First-principles data

orthorhombic Co<sub>2</sub>Si / r²SCAN / single-axis rms displacement u<sub>rms</sub> (Co, 298 K) 0.062 Å / single-axis rms displacement u<sub>rms</sub> (Si, 298 K) 0.069 Å
Ca2HfO4 (Pbam) / r²SCAN / single-axis rms displacement u<sub>rms</sub> (Ca, 298 K) 0.073 Å / single-axis rms displacement u<sub>rms</sub> (Hf, 298 K) 0.060 Å / single-axis rms displacement u<sub>rms</sub> (O, 298 K) 0.074 Å
Na2BeSe2 (Ibam) / r²SCAN / single-axis rms displacement u<sub>rms</sub> (Na, 298 K) 0.148 Å / single-axis rms displacement u<sub>rms</sub> (Be, 298 K) 0.116 Å / single-axis rms displacement u<sub>rms</sub> (Se, 298 K) 0.113 Å
post-perovskite MgGeO<sub>3</sub> / r²SCAN / single-axis rms displacement u<sub>rms</sub> (Mg, 298 K) 0.109 Å / single-axis rms displacement u<sub>rms</sub> (Ge, 298 K) 0.057 Å / single-axis rms displacement u<sub>rms</sub> (O, 298 K) 0.067 Å
InGaAl2O6 (C2/c) / r²SCAN / single-axis rms displacement u<sub>rms</sub> (In, 298 K) 0.080 Å / single-axis rms displacement u<sub>rms</sub> (Ga, 298 K) 0.071 Å / single-axis rms displacement u<sub>rms</sub> (Al, 298 K) 0.066 Å / single-axis rms displacement u<sub>rms</sub> (O, 298 K) 0.079 Å
CoGa(BO<sub>3</sub>)<sub>2</sub> (R-3) / r2SCAN+U / single-axis rms displacement u<sub>rms</sub> (Co, 298 K) 0.047 Å / single-axis rms displacement u<sub>rms</sub> (Ga, 298 K) 0.056 Å / single-axis rms displacement u<sub>rms</sub> (B, 298 K) 0.060 Å / single-axis rms displacement u<sub>rms</sub> (O, 298 K) 0.062 Å
Sr<sub>2</sub>CaPtO<sub>6</sub> (P2<sub>1</sub>/c) / r²SCAN / single-axis rms displacement u<sub>rms</sub> (Sr, 298 K) 0.095 Å / single-axis rms displacement u<sub>rms</sub> (Ca, 298 K) 0.073 Å / single-axis rms displacement u<sub>rms</sub> (Pt, 298 K) 0.058 Å / single-axis rms displacement u<sub>rms</sub> (O, 298 K) 0.097 Å
CuIn5S8 (F-43m) / r²SCAN / single-axis rms displacement u<sub>rms</sub> (Cu, 298 K) 0.130 Å / single-axis rms displacement u<sub>rms</sub> (In, 298 K) 0.103 Å / single-axis rms displacement u<sub>rms</sub> (S, 298 K) 0.095 Å
CaMg<sub>2</sub>TeO<sub>6</sub> (R3) / r²SCAN / single-axis rms displacement u<sub>rms</sub> (Ca, 298 K) 0.077 Å / single-axis rms displacement u<sub>rms</sub> (Mg, 298 K) 0.077 Å / single-axis rms displacement u<sub>rms</sub> (Te, 298 K) 0.055 Å / single-axis rms displacement u<sub>rms</sub> (O, 298 K) 0.078 Å
Sr<sub>4</sub>NiO<sub>6</sub> (R-3c) / r2SCAN+U / single-axis rms displacement u<sub>rms</sub> (Sr, 298 K) 0.078 Å / single-axis rms displacement u<sub>rms</sub> (Ni, 298 K) 0.059 Å / single-axis rms displacement u<sub>rms</sub> (O, 298 K) 0.081 Å
HfF<sub>4</sub> (P2<sub>1</sub>/c) / r²SCAN / single-axis rms displacement u<sub>rms</sub> (Hf, 298 K) 0.059 Å / single-axis rms displacement u<sub>rms</sub> (F, 298 K) 0.093 Å
BaTb2PdO5 (P4/mbm) / r²SCAN / single-axis rms displacement u<sub>rms</sub> (Ba, 298 K) 0.083 Å / single-axis rms displacement u<sub>rms</sub> (Tb, 298 K) 0.064 Å / single-axis rms displacement u<sub>rms</sub> (Pd, 298 K) 0.059 Å / single-axis rms displacement u<sub>rms</sub> (O, 298 K) 0.089 Å
MgMnSc4S8 (R3m) / r²SCAN / single-axis rms displacement u<sub>rms</sub> (Mg, 298 K) 0.103 Å / single-axis rms displacement u<sub>rms</sub> (Mn, 298 K) 0.117 Å / single-axis rms displacement u<sub>rms</sub> (Sc, 298 K) 0.098 Å / single-axis rms displacement u<sub>rms</sub> (S, 298 K) 0.099 Å
Ca<sub>2</sub>PbO<sub>4</sub> (Pbam) / r²SCAN / single-axis rms displacement u<sub>rms</sub> (Ca, 298 K) 0.079 Å / single-axis rms displacement u<sub>rms</sub> (Pb, 298 K) 0.065 Å / single-axis rms displacement u<sub>rms</sub> (O, 298 K) 0.083 Å
YScO3 (P63cm) / r²SCAN / single-axis rms displacement u<sub>rms</sub> (Y, 298 K) 0.064 Å / single-axis rms displacement u<sub>rms</sub> (Sc, 298 K) 0.062 Å / single-axis rms displacement u<sub>rms</sub> (O, 298 K) 0.074 Å
Mn<sub>2</sub>Ga<sub>2</sub>Se<sub>5</sub> (P-3m1) / r2SCAN+rVV10 / single-axis rms displacement u<sub>rms</sub> (Mn, 298 K) 0.138 Å / single-axis rms displacement u<sub>rms</sub> (Se, 298 K) 0.115 Å